Computed values

Task: estimate the r2SCAN, quasi-harmonic to first order result for Al3MnNi4 (Im-3m).
Answer: r²SCAN orientation-averaged coefficient of linear thermal expansion at room temperature 11.5 10⁻⁶/K, r²SCAN mean coefficient of linear thermal expansion (CLTE) between 300 and 1000 K 12.4 10⁻⁶/K, Grüneisen γ (300 K, r²SCAN) 1.80 and r2SCAN thermal pressure coefficient at room temperature 5.69 MPa/K